We ran GFN1-xTB (tight binding) on SnGe$_4$CSi$_{14}$ (P1) and found that its volume of the unit cell is 427.4 Å³, its number of atoms in the cell is 20 and its volume per atom is 21.37 Å³.

When Pb3Te4 (R-3m) is calculated with LDA, the volume of the unit cell (hexagonal axes) is 672.1 Å³ and the number of atoms in the cell is 21.

We ran LDA on cubic germanium monotelluride (Fm$\bar{3}$m) and found that its volume of the unit cell (8 atoms) is 201.1 Å³ and its volume per atom is 25.14 Å³.

When Sc$_2$SeS (P6$_3$/mmc) is calculated with LDA, the volume of the unit cell is 141.5 Å³, the number of atoms in the cell is 8 and the volume per atom is 17.69 Å³.